DFT results

r²SCAN+U run on PuNiCdO6 in C2/c finished: unit cell volume (Z = 4) = 451.1 Å³